First-principles data

compound  symmetry  functional  result
Mg3ZnGa3Ge2  P-62m, #189  r2SCAN  3d-projected local density of states at the Fermi level per eV per zinc atom 0.017; 4s-projected local density of states at the Fermi level per eV per gallium atom 0.14; 4p-projected local density of states at the Fermi level per eV per gallium atom 0.26; 4s-projected local density of states at the Fermi level per eV per germanium atom 0.069; 4p-projected local density of states at the Fermi level per eV per germanium atom 0.34
Ca3Cm2Sb3O14  P-1, #2  r2SCAN  3d-projected local density of states at the Fermi level per eV per calcium atom 0.005; Cm-6d N(EF) in states per eV per Cm atom 0.007; Cm-5f N(EF) in states per eV per Cm atom 0.27; 5s-projected local density of states at the Fermi level per eV per antimony atom 0.00; 5p-projected local density of states at the Fermi level per eV per antimony atom 0.002; 2p-projected local density of states at the Fermi level per eV per oxygen atom 0.034
YZrAl4  F-43m  r2SCAN  4d-projected local density of states at the Fermi level per eV per yttrium atom 0.43; 4d-projected local density of states at the Fermi level per eV per zirconium atom 0.94; 3p-projected local density of states at the Fermi level per eV per aluminum atom 0.052
CrFePd6  P4/mmm, #123  r2SCAN  3d-projected local density of states at the Fermi level per eV per chromium atom 1.41; 3d-projected local density of states at the Fermi level per eV per iron atom 0.71; 4d-projected local density of states at the Fermi level per eV per palladium atom 0.75
ScTi6Ge4  R-3m  r2SCAN  3d-projected local density of states at the Fermi level per eV per scandium atom 0.64; 3d-projected local density of states at the Fermi level per eV per titanium atom 1.05; 4s-projected local density of states at the Fermi level per eV per germanium atom 0.008; 4p-projected local density of states at the Fermi level per eV per germanium atom 0.14
La2Mg4CoRh  Amm2, #38  r2SCAN  5d-projected local density of states at the Fermi level per eV per lanthanum atom 0.89; 4f-projected local density of states at the Fermi level per eV per lanthanum atom 0.11; 3d-projected local density of states at the Fermi level per eV per cobalt atom 0.62; 4d-projected local density of states at the Fermi level per eV per rhodium atom 0.38
Ni6Pt12Cu  R-3, #148  r2SCAN  3d-projected local density of states at the Fermi level per eV per nickel atom 1.31; 5d-projected local density of states at the Fermi level per eV per platinum atom 0.84; 3d-projected local density of states at the Fermi level per eV per copper atom 0.27
Ba2Ge2Bi  Cmmm, #65  r²SCAN+rVV10  5d-projected local density of states at the Fermi level per eV per barium atom 0.34; 4s-projected local density of states at the Fermi level per eV per germanium atom 0.034; 4p-projected local density of states at the Fermi level per eV per germanium atom 0.39; 6s-projected local density of states at the Fermi level per eV per bismuth atom 0.036; 6p-projected local density of states at the Fermi level per eV per bismuth atom 0.46
Ta4NbSn2  R-3m, #166  r2SCAN  5d-projected local density of states at the Fermi level per eV per tantalum atom 0.70; 4d-projected local density of states at the Fermi level per eV per niobium atom 1.05; 5s-projected local density of states at the Fermi level per eV per tin atom 0.023; 5p-projected local density of states at the Fermi level per eV per tin atom 0.11
Cu2MnAlSe4  I-42m, #121  r2SCAN  3d-projected local density of states at the Fermi level per eV per copper atom 0.58; 3d-projected local density of states at the Fermi level per eV per manganese atom 0.21; 3p-projected local density of states at the Fermi level per eV per aluminum atom 0.035; 4p-projected local density of states at the Fermi level per eV per selenium atom 0.44
Ti4CuSnC2  P-6m2, #187  r2SCAN  3d-projected local density of states at the Fermi level per eV per titanium atom 0.85; 3d-projected local density of states at the Fermi level per eV per copper atom 0.16; 5s-projected local density of states at the Fermi level per eV per tin atom 0.015; 5p-projected local density of states at the Fermi level per eV per tin atom 0.13; 2p-projected local density of states at the Fermi level per eV per carbon atom 0.075
Sr3Ag3Zn8  Immm  r2SCAN  4d-projected local density of states at the Fermi level per eV per strontium atom 0.79; 4d-projected local density of states at the Fermi level per eV per silver atom 0.032; 3d-projected local density of states at the Fermi level per eV per zinc atom 0.006
Sr2InN2  Cmce, #64  r2SCAN  4d-projected local density of states at the Fermi level per eV per strontium atom 0.14; 5s-projected local density of states at the Fermi level per eV per indium atom 0.058; 5p-projected local density of states at the Fermi level per eV per indium atom 0.28; 2p-projected local density of states at the Fermi level per eV per nitrogen atom 0.60
BaTbMn2O5  P4/nmm, #129  r²SCAN+U  5d-projected local density of states at the Fermi level per eV per barium atom 0.001; 5d-projected local density of states at the Fermi level per eV per terbium atom 0.006; 3d-projected local density of states at the Fermi level per eV per manganese atom 0.16; 2p-projected local density of states at the Fermi level per eV per oxygen atom 0.045
Ca5ScAu6  Cmmm  r2SCAN  3d-projected local density of states at the Fermi level per eV per calcium atom 0.55; 3d-projected local density of states at the Fermi level per eV per scandium atom 1.35; 5d-projected local density of states at the Fermi level per eV per gold atom 0.059
Zr2Au  I4/mmm, #139  r2SCAN  4d-projected local density of states at the Fermi level per eV per zirconium atom 0.36; 5d-projected local density of states at the Fermi level per eV per gold atom 0.046
YAgAu2Zn2  P-3m1  r2SCAN  4d-projected local density of states at the Fermi level per eV per yttrium atom 0.80; 4d-projected local density of states at the Fermi level per eV per silver atom 0.042; 5d-projected local density of states at the Fermi level per eV per gold atom 0.064; 3d-projected local density of states at the Fermi level per eV per zinc atom 0.006
La4SnSbTe2  P2/m, #10  r²SCAN+rVV10  5d-projected local density of states at the Fermi level per eV per lanthanum atom 0.43; 4f-projected local density of states at the Fermi level per eV per lanthanum atom 0.068; 5s-projected local density of states at the Fermi level per eV per tin atom 0.001; 5p-projected local density of states at the Fermi level per eV per tin atom 0.13; 5s-projected local density of states at the Fermi level per eV per antimony atom 0.001; 5p-projected local density of states at the Fermi level per eV per antimony atom 0.062
Hf2Ta2C3  C2/m  r2SCAN  5d-projected local density of states at the Fermi level per eV per hafnium atom 0.43; 5d-projected local density of states at the Fermi level per eV per tantalum atom 0.36; 2p-projected local density of states at the Fermi level per eV per carbon atom 0.085
Y3Ga5Al6  Pmmn, #59  r2SCAN  4d-projected local density of states at the Fermi level per eV per yttrium atom 0.28; 4s-projected local density of states at the Fermi level per eV per gallium atom 0.044; 4p-projected local density of states at the Fermi level per eV per gallium atom 0.16; 3p-projected local density of states at the Fermi level per eV per aluminum atom 0.089
TiO  Cm  r²SCAN+U  3d-projected local density of states at the Fermi level per eV per titanium atom 0.19; 2p-projected local density of states at the Fermi level per eV per oxygen atom 0.018
SrZn3Sn3  R-3m  r2SCAN  4d-projected local density of states at the Fermi level per eV per strontium atom 0.30; 3d-projected local density of states at the Fermi level per eV per zinc atom 0.008; 5s-projected local density of states at the Fermi level per eV per tin atom 0.058; 5p-projected local density of states at the Fermi level per eV per tin atom 0.48
Mo3PtN  Pm-3m, #221  r2SCAN  4d-projected local density of states at the Fermi level per eV per molybdenum atom 0.96; 5d-projected local density of states at the Fermi level per eV per platinum atom 0.37; 2p-projected local density of states at the Fermi level per eV per nitrogen atom 0.13
V2FeNi5  Pbam, #55  r2SCAN  3d-projected local density of states at the Fermi level per eV per vanadium atom 1.14; 3d-projected local density of states at the Fermi level per eV per iron atom 0.43; 3d-projected local density of states at the Fermi level per eV per nickel atom 0.45
SrPb2IrO6  P21/c  r2SCAN  4d-projected local density of states at the Fermi level per eV per strontium atom 0.006; 6s-projected local density of states at the Fermi level per eV per lead atom 0.010; 6p-projected local density of states at the Fermi level per eV per lead atom 0.016; 5d-projected local density of states at the Fermi level per eV per iridium atom 0.18; 2p-projected local density of states at the Fermi level per eV per oxygen atom 0.028
VNiB3  Cmcm, #63  r2SCAN  3d-projected local density of states at the Fermi level per eV per vanadium atom 0.83; 3d-projected local density of states at the Fermi level per eV per nickel atom 0.64; 2p-projected local density of states at the Fermi level per eV per boron atom 0.10
Ti2Pd3Au2  C2/m  r2SCAN  3d-projected local density of states at the Fermi level per eV per titanium atom 1.37; 4d-projected local density of states at the Fermi level per eV per palladium atom 0.24; 5d-projected local density of states at the Fermi level per eV per gold atom 0.11
Ni2Pt3Cu4  C2/m  r2SCAN  3d-projected local density of states at the Fermi level per eV per nickel atom 1.12; 5d-projected local density of states at the Fermi level per eV per platinum atom 0.50; 3d-projected local density of states at the Fermi level per eV per copper atom 0.18
Y2Sc2BiSb  I4mm  r²SCAN+rVV10  4d-projected local density of states at the Fermi level per eV per yttrium atom 1.10; 3d-projected local density of states at the Fermi level per eV per scandium atom 1.02; 6s-projected local density of states at the Fermi level per eV per bismuth atom 0.005; 6p-projected local density of states at the Fermi level per eV per bismuth atom 0.059; 5s-projected local density of states at the Fermi level per eV per antimony atom 0.006; 5p-projected local density of states at the Fermi level per eV per antimony atom 0.058
Y4Au3Al  Pmm2  r2SCAN  4d-projected local density of states at the Fermi level per eV per yttrium atom 0.93; 5d-projected local density of states at the Fermi level per eV per gold atom 0.054; 3p-projected local density of states at the Fermi level per eV per aluminum atom 0.66
HfRh  Immm  r2SCAN  5d-projected local density of states at the Fermi level per eV per hafnium atom 0.48; 4d-projected local density of states at the Fermi level per eV per rhodium atom 0.19
Ca7Sn3N2  Cmmm, #65  r2SCAN  3d-projected local density of states at the Fermi level per eV per calcium atom 0.040; 5s-projected local density of states at the Fermi level per eV per tin atom 0.029; 5p-projected local density of states at the Fermi level per eV per tin atom 0.14; 2p-projected local density of states at the Fermi level per eV per nitrogen atom 0.024